Computed values

Crystal  Symmetry  Method  Result
CsTlPb2Cl6 (cesium thallium lead chloride)  Amm2  r²SCAN shifted to the HSE06 gap+SOC  calculated optical absorption onset relative to Eg 0.09 eV; direct absorption onset at α = 10 μm⁻¹ 3.45 eV; α_dir(589 nm) 0.00 per μm; limiting efficiency of a 0.5-micrometre-thick solar cell based on the direct absorption spectrum 15.7 %
RbYMgTe3 (rubidium yttrium magnesium telluride)  Cmcm  r²SCAN+rVV10 shifted to the HSE06 gap  calculated optical absorption onset relative to Eg 0.16 eV; direct absorption onset at α = 10 μm⁻¹ 3.03 eV; α_dir(589 nm) 0.00 per μm; limiting efficiency of a 0.5-micrometre-thick solar cell based on the direct absorption spectrum 10.8 %
RbPdRu2O8 (rubidium palladium ruthenium oxide)  C2/m  r²SCAN shifted to the HSE06 gap  calculated optical absorption onset relative to Eg 0.05 eV; direct absorption onset at α = 10 μm⁻¹ 1.19 eV; α_dir(589 nm) 50 per μm; limiting efficiency of a 0.5-micrometre-thick solar cell based on the direct absorption spectrum 31.4 %
Rb2NbF6 (rubidium niobium fluoride)  P-3m1  r²SCAN shifted to the HSE06 gap  calculated optical absorption onset relative to Eg 0.04 eV; direct absorption onset at α = 10 μm⁻¹ 7.88 eV; α_dir(589 nm) 0.00 per μm; limiting efficiency of a 0.5-micrometre-thick solar cell based on the direct absorption spectrum 1.9 %
C4H8Br4STe  P-1  r²SCAN+rVV10 shifted to the HSE06 gap  calculated optical absorption onset relative to Eg 0.03 eV; direct absorption onset at α = 10 μm⁻¹ 2.86 eV; α_dir(589 nm) 0.00 per μm; limiting efficiency of a 0.5-micrometre-thick solar cell based on the direct absorption spectrum 8.4 %
PaPdGeH  P3m1  r²SCAN shifted to the HSE06 gap  calculated optical absorption onset relative to Eg 0.23 eV; direct absorption onset at α = 10 μm⁻¹ 0.61 eV; α_dir(589 nm) 74 per μm; limiting efficiency of a 0.5-micrometre-thick solar cell based on the direct absorption spectrum 6.7 %
Ag3TeS3I  R3m  r²SCAN+rVV10 shifted to the HSE06 gap  calculated optical absorption onset relative to Eg 0.22 eV; direct absorption onset at α = 10 μm⁻¹ 2.63 eV; α_dir(589 nm) 1.1 per μm; limiting efficiency of a 0.5-micrometre-thick solar cell based on the direct absorption spectrum 19.3 %
LiMnHfS4 (lithium manganese hafnium sulfide)  Imma  r²SCAN shifted to the HSE06 gap  calculated optical absorption onset relative to Eg 0.15 eV; direct absorption onset at α = 10 μm⁻¹ 1.30 eV; α_dir(589 nm) 11 per μm; limiting efficiency of a 0.5-micrometre-thick solar cell based on the direct absorption spectrum 27.6 %
Np2O3Cl4  P-1  r²SCAN+rVV10 shifted to the HSE06 gap  calculated optical absorption onset relative to Eg 0.12 eV; direct absorption onset at α = 10 μm⁻¹ 3.18 eV; α_dir(589 nm) 0.00 per μm; limiting efficiency of a 0.5-micrometre-thick solar cell based on the direct absorption spectrum 11.0 %
Li2SrUTe4 (lithium strontium uranium telluride)  P2/m  r²SCAN+rVV10 shifted to the HSE06 gap  calculated optical absorption onset relative to Eg 0.50 eV; direct absorption onset at α = 10 μm⁻¹ 2.50 eV; α_dir(589 nm) 1.1 per μm; limiting efficiency of a 0.5-micrometre-thick solar cell based on the direct absorption spectrum 17.3 %
V4O3F9  C2  r²SCAN+U shifted to the HSE06 gap  calculated optical absorption onset relative to Eg 0.03 eV; direct absorption onset at α = 10 μm⁻¹ 2.04 eV; limiting efficiency of a 0.5-micrometre-thick solar cell based on the direct absorption spectrum 14.7 %
Na2SiSe4  C2/m  r²SCAN+rVV10 shifted to the HSE06 gap  calculated optical absorption onset relative to Eg 0.45 eV; direct absorption onset at α = 10 μm⁻¹ 2.64 eV; α_dir(589 nm) 0.41 per μm; limiting efficiency of a 0.5-micrometre-thick solar cell based on the direct absorption spectrum 14.9 %
Rb4InAsCl12  P4/mmm  r²SCAN+rVV10 shifted to the HSE06 gap  calculated optical absorption onset relative to Eg 0.38 eV; direct absorption onset at α = 10 μm⁻¹ 2.39 eV; α_dir(589 nm) 5.0 per μm; limiting efficiency of a 0.5-micrometre-thick solar cell based on the direct absorption spectrum 18.6 %
Rb2UBrCl6  P1  r²SCAN+U shifted to the HSE06 gap  calculated optical absorption onset relative to Eg 0.03 eV; direct absorption onset at α = 10 μm⁻¹ 1.77 eV; α_dir(589 nm) 3.8 per μm; limiting efficiency of a 0.5-micrometre-thick solar cell based on the direct absorption spectrum 23.6 %
Na2Ba4Ru2O11 (sodium barium ruthenium oxide)  Amm2  r²SCAN shifted to the HSE06 gap  calculated optical absorption onset relative to Eg 0.00 eV; direct absorption onset at α = 10 μm⁻¹ 1.61 eV; α_dir(589 nm) 0.67 per μm; limiting efficiency of a 0.5-micrometre-thick solar cell based on the direct absorption spectrum 23.1 %
titanium disulfide (TiS2)  I4/m  r²SCAN shifted to the HSE06 gap  calculated optical absorption onset relative to Eg 0.15 eV; direct absorption onset at α = 10 μm⁻¹ 1.49 eV; α_dir(589 nm) 36 per μm; limiting efficiency of a 0.5-micrometre-thick solar cell based on the direct absorption spectrum 27.7 %